Calculated properties

1. Sb-Te-Se-Ge glass (20 at.% Te, 17 at.% Se and 13 at.% Ge, balance Sb): r2SCAN+rVV10 (remark: a learned potential made the glass) density 5.781 g/cm3, Young modulus 27.792 GPa, mean coordination number (MCN) 2.893, mean bond distance 2.772 Å, ΔEf 0.016 eV atom⁻¹
2. tetragonal Ni8Y3Ge8 in P4/mmm, no. 123: r2SCAN meta-GGA density 7.58 g/cm3, energy above the convex hull of competing phases 63 meV per atom, cohesive energy 4.80 eV atom⁻¹, total DOS at the Fermi energy 0.50 per eV per atom
3. rhombohedral La4RbAs2Te3 in R3m, no. 160: r2SCAN meta-GGA density 5.60 g/cm3, energy above the convex hull of competing phases 38 meV per atom, cohesive energy 4.71 eV atom⁻¹, total DOS at the Fermi energy 0.23 per eV per atom
4. ScRu2 in Fd-3m: DFT (PBEsol) density 8.626 g/cm3, mean NN distance 2.709 Å, cell parameter a 7.246 Å, mean Ru-site bond distance (CN = 6) 2.562 Å
5. monoclinic ScCoCa2O6 in P21/c, no. 14: r2SCAN+U density 4.17 g/cm3
6. Y6In2Ga in P-62m: r2SCAN meta-GGA density 5.36 g/cm3
7. Ge-Se-Sn glass (38 at.% Se and 13 at.% Sn, balance Ge): r2SCAN+rVV10 (remark: a learned potential made the glass) density 5.192 g/cm3, Young modulus 42.086 GPa, mean coordination number (MCN) 3.280, mean bond distance 2.563 Å, ΔEf -0.100 eV atom⁻¹
8. orthorhombic PtFeLa2Si4 in Amm2, no. 38: r2SCAN meta-GGA density 6.97 g/cm3
9. rhombohedral Cu2RhBa2 in R-3m, no. 166: r2SCAN+rVV10 (remark: elastically unstable) density 5.59 g/cm3
10. Zn8Si18O41(BO3)2 in C2: r2SCAN meta-GGA density 2.86 g/cm3, energy above the convex hull of competing phases 38 meV per atom, cohesive energy 5.90 eV atom⁻¹
11. orthorhombic AlCoSc in Amm2, no. 38: r2SCAN meta-GGA density 4.66 g/cm3, energy above the convex hull of competing phases 30 meV per atom, cohesive energy 4.55 eV atom⁻¹, total DOS at the Fermi energy 0.63 per eV per atom
12. triclinic Nb2TiHfLa4O6N6 in P1, no. 1: r2SCAN meta-GGA density 7.17 g/cm3, energy above the convex hull of competing phases 11 meV per atom, cohesive energy 6.86 eV atom⁻¹
13. TaF in R-3m: r2SCAN meta-GGA density 11.50 g/cm3, energy above the convex hull of competing phases 213 meV per atom, cohesive energy 6.30 eV atom⁻¹, total DOS at the Fermi energy 0.16 per eV per atom
14. PuS2 in P4/nmm: r2SCAN meta-GGA density 8.28 g/cm3 [expt.: PuS2 (phase not stated): density 7.97 g/cm³ (pycnometry)]
15. rhombohedral CuPd2Si4 in R-3m, no. 166: r2SCAN meta-GGA density 6.09 g/cm3, energy above the convex hull of competing phases 170 meV per atom, cohesive energy 4.53 eV atom⁻¹, total DOS at the Fermi energy 0.31 per eV per atom
16. Hg2OS in R3m: r2SCAN+rVV10 density 7.07 g/cm3, energy above the convex hull of competing phases 196 meV per atom, cohesive energy 2.22 eV atom⁻¹